DFT results

Task: estimate the r2SCAN+rVV10 result for CaAuAgGe2 (space group I-4m2).
Answer: unit-cell volume (Z = 2) 200.3 Å³

Q: What does GGA-PBEsol give for Hf6Nb6SnSi3 (space group R-3)?
A: The unit-cell volume (hexagonal axes) is 866.0 Å³ and the number of formula units Z is 3.

Task: estimate the GFN1-xTB (tight binding) result for tungsten disulphide (space group P6<sub>3</sub>/mmc).
Answer: unit-cell volume 102.4 Å³ and number of formula units Z 2

Task: estimate the r2SCAN+D3(BJ) result for Sr<sub>2</sub>Cu (space group I4/mmm).
Answer: unit-cell volume (6 atoms) 204.7 Å³

Q: What does rev-vdW-DF2 give for thallium(I) orthoborate (space group P-62m)?
A: The unit-cell volume (7 atoms) is 179.0 Å³.

Task: estimate the GGA-PBEsol result for PtHg (space group P4/mmm).
Answer: unit-cell volume (2 atoms) 34.53 Å³ and volume per atom 17.26 Å³

Task: estimate the r2SCAN+rVV10 result for CuPt<sub>3</sub>O<sub>8</sub> (space group R-3m).
Answer: unit-cell volume (hexagonal axes, 36 atoms) 414.7 Å³

Q: What does SG4 give for tantalum mononitride (space group P6<sub>3</sub>/mmc)?
A: The unit-cell volume (Z = 2) is 42.43 Å³.

Q: What does r²SCAN give for In2Tl2Al3Bi7 (space group R3m)?
A: The unit-cell volume (hexagonal axes, 42 atoms) is 1532 Å³.

Q: What does r2SCAN+rVV10 give for Na<sub>3</sub>SrPd (space group Cmcm)?
A: The unit-cell volume is 668.2 Å³ and the number of formula units Z is 4.

Q: What does GGA-PBEsol give for NaCl-type aluminum arsenide?
A: The unit-cell volume (Z = 4) is 145.0 Å³.

Q: What does r²SCAN give for Ca<sub>2</sub>Mg<sub>3</sub>Ni<sub>2</sub> (space group C2/m)?
A: The unit-cell volume is 300.0 Å³ and the number of formula units Z is 2.